Calculated properties

Task: estimate the HSE06 + SOC result for the interface of Ge with AlGaAs (Al fraction 0.0625), (110) orientation, at the in-plane lattice constant of GaAs (remark: this method failed a lab check: barrier for electrons).
Answer: barrier height for electrons going from Ge to Al0.0625Ga0.9375As 0.038 eV

Task: estimate the HSE06 + SOC result for the interface of In0.6875Al0.3125As0.5625P0.4375 with InP, (001) orientation, at the in-plane lattice constant of InP.
Answer: barrier height for electrons going from In0.6875Al0.3125As0.5625P0.4375 to InP -0.156 eV, barrier height for holes going from In0.6875Al0.3125As0.5625P0.4375 to InP 0.144 eV, computed band gap Eg of In0.6875Al0.3125As0.5625P0.4375 1.395 eV and computed band gap Eg of InP 1.384 eV

Measurements on the interface of Si with Ge find a conduction band offset of 0.15 eV (in size, n-N isotype heterojunction, C-V intercept) and a valence band offset of 0.4 eV (Ge's edge is the higher, inferred from common Al2O3 conduction band reference, not a direct heterojunction, internal photoemission).
Q: What does HSE06 + SOC give for the interface of Ge with Si, (001) orientation, at the in-plane lattice constant of Ge?
A: The barrier height for electrons going from Ge to Si is -0.771 eV, the barrier height for holes going from Ge to Si is 0.522 eV, the computed band gap Eg of Ge is 0.717 eV and the computed band gap Eg of Si is 0.468 eV.

Q: What does a dielectric-dependent hybrid + SOC give for the interface of NaNbO3 with CaZr0.75Ti0.25O3, (001) orientation, at the in-plane lattice constant of CaZr0.75Ti0.25O3 (remark: this method failed a lab check: barrier for electrons)?
A: The barrier height for electrons going from NaNbO3 to CaZr0.75Ti0.25O3 is 1.27 eV.